{"formula": "Sr2Pd3ZnGe4", "sg": "P-4m2, tetragonal", "xc": "SevenNet-l3i5 (machine-learned potential)", "volume of the conventional unit cell [Å³]": 204.6, "number of formula units Z": 1}
{"formula": "Pd2Tl3", "sg": "P-3m1, trigonal", "xc": "PET-OMat-S (machine-learned potential)", "cell volume V (5 atoms) [Å³]": 115.5}